First-principles data

PdPtGeSi (#31) by PET-OMat-S (machine-learned potential) → unit cell volume 127.7 Å³, number of formula units Z 2, volume per atom 15.97 Å³
Fe<sub>2</sub>AlGa<sub>3</sub> (#5) by DFT (PBEsol) (remark: doubtful) → unit cell volume 152.0 Å³, number of formula units Z 2, volume per atom 12.67 Å³
WTa2CN2 (Amm2) by DFT (PBEsol) → unit cell volume 126.7 Å³, number of atoms in the cell 12
Zn<sub>2</sub>GaSbN<sub>4</sub> (#33) by DFT (r2SCAN) → unit cell volume (32 atoms) 398.1 Å³
Tl3Hg4Pd2Pr (I-4m2) by DFT (PBEsol) → unit cell volume (Z = 2) 470.2 Å³, volume per atom 23.51 Å³
SiS2 (I4/mcm) by r2SCAN0 → unit cell volume (Z = 4) 344.8 Å³
Ba<sub>2</sub>PdPtCu<sub>6</sub> (#166) by DFT (r2SCAN) → unit cell volume (hexagonal axes, 30 atoms) 603.3 Å³
gamma-germanium nitride by PET-OMAD-S (machine-learned potential) → unit cell volume (56 atoms) 556.7 Å³
BePbSb2 (I-42d) by HSEsol → unit cell volume 451.2 Å³, number of formula units Z 4
TiVZn4 (P4/mmm) by DFT (r2SCAN) → unit cell volume 84.35 Å³, number of atoms in the cell 6
CsLiCaS<sub>2</sub> (#119) by DFT (r2SCAN) → unit cell volume 293.9 Å³, number of atoms in the cell 10
TaVAl<sub>6</sub> (#65) by DFT (r2SCAN) → unit cell volume (48 atoms) 722.6 Å³